Q: What does DFT (r2SCAN) give for MoSn$_{15}$Ge$_{32}$Si$_{16}$ (#81)?
A: The magnetic moment per atom is 0.00 μB/atom.

Task: estimate the r2SCAN+U result for CaLaCrVO$_6$ (#7).
Answer: magnetic moment per atom 0.00 μB/atom